We ran r2SCAN on Ag4Al (space group #71) (at p = 15 GPa) and found that its frequency of the lowest Γ-point optical mode (negative values denote imaginary frequencies) is 73.67 1/cm.

When Mn2InSn (space group P4/mmm) is calculated with PBEsol (remark: not the ground state), the frequency of the lowest Γ-point optical mode (negative values denote imaginary frequencies) is 85.39 1/cm.

We ran PET-OMat-S (machine-learned potential) on ordered Cd2PdGa0.5Al0.5 (space group #187) and found that its frequency of the lowest Γ-point optical mode (negative values denote imaginary frequencies) is 61.90 1/cm.

When InB3Sb2As2 (space group #38) (-4.5% equibiaxial strain in (001), other strain components zero) is calculated with PBEsol, the frequency of the lowest Γ-point optical mode (negative values denote imaginary frequencies) is 18.38 1/cm.

When Hg5Se2Te3 (space group R3m) (+0.75% uniaxial strain along [1-100]) is calculated with PBEsol, the frequency of the lowest Γ-point optical mode (negative values denote imaginary frequencies) is 15.97 1/cm.

We ran EAM (force field) on Pt4Cu (space group #87) and found that its frequency of the lowest Γ-point optical mode (negative values denote imaginary frequencies) is 93.55 1/cm.

When TiPt2Se6 (space group P-3m1) (at 4 GPa) is calculated with rVV10, the frequency of the lowest Γ-point optical mode (negative values denote imaginary frequencies) is 36.25 1/cm.

When Ca2RuZn3 (space group #166) is calculated with PET-MAD-S 1.6 (machine-learned potential), the frequency of the lowest Γ-point optical mode (negative values denote imaginary frequencies) is 108.4 1/cm.

When La2NiZn (space group Amm2) (at 3 GPa) is calculated with HSE06, the frequency of the lowest Γ-point optical mode (negative values denote imaginary frequencies) is 49.26 1/cm.

When cubic antiperovskite Ca3GeO is calculated with HSE06, the frequency of the lowest Γ-point optical mode (negative values denote imaginary frequencies) is 115.2 1/cm.

When SrNbSbO6 (space group #8) is calculated with PBEsol, the frequency of the lowest Γ-point optical mode (negative values denote imaginary frequencies) is 103.8 1/cm, the orientationally averaged electronic relative permittivity εr,∞ is 3.992 and the static refractive index n(0) averaged over directions is 1.998.

When Ir2Hg5 (space group #12) (lattice fixed to that of Ir2Ag5) is calculated with r2SCAN, the frequency of the lowest Γ-point optical mode (negative values denote imaginary frequencies) is 60.05 1/cm.